DFT results

Task: estimate the HSE result for a rhombohedral CrBr3(01-15) slab (Br termination above Br, from the bulk band edges).
Answer: surface electron affinity 4.58 eV

Q: What does r²SCAN give for ordered Ba0.5Sr0.5Zn in P4/mmm?
A: The absolute value of the nuclear quadrupole coupling constant of strontium is 10.5 MHz, the highest Sr NQR frequency is 1.75 MHz, the main component V_zz of the EFG tensor at Zn is -0.21 ×10²¹ V/m², the η of the EFG at Zn is 0.00, the absolute value of the nuclear quadrupole coupling constant of zinc is 0.608 MHz and the highest Zn NQR frequency is 0.182 MHz.

Q: What does r²SCAN give for Sc2In2C in R-3m?
A: The formation energy is -0.58 eV per atom.

Q: What does r²SCAN give for Au/ZnTe(001)?
A: The interfacial energy is 0.67 J/m^2.

Task: estimate the r²SCAN result for K1 Pt1 Sn3 in I4mm.
Answer: orbital-resolved DOS at E_F for Pt 5d (eV⁻¹ per Pt atom) 0.25, orbital-resolved DOS at E_F for Sn 5s (eV⁻¹ per Sn atom) 0.079 and orbital-resolved DOS at E_F for Sn 5p (eV⁻¹ per Sn atom) 0.49

Q: What does r²SCAN give for Al2 Ga4 Sn1 in P-1?
A: The imaginary part of the interband dielectric function at 3 eV is 7.7 and the imaginary part of the interband dielectric function at 5 eV is 1.6.

Task: estimate the r2SCAN+rVV10 result for ordered Ba0.5Ca0.5Te in I41/amd.
Answer: average Bader charge of Ba 1.39 e, average Bader charge of Ca 1.51 e and average Bader charge of Te -1.45 e

Q: What does GGA-PBEsol give for Rh1 Ta1 in P21/m?
A: The cell volume per atom is 15.5 Å3/atom.